Computed values

| crystal | symmetry | case | functional | work function [eV] |
|---|---|---|---|---|
| (111) Rh$_{2}$ZnGe surface | Fm$\bar{3}$m | top layer half a layer of Zn, then Rh | DFT (r2SCAN) | 4.2 |
| (100) La$_{5}$P$_{4}$S surface | I4/mmm | slab thickness = 8.4 Å | r2SCAN-L | 2.5 |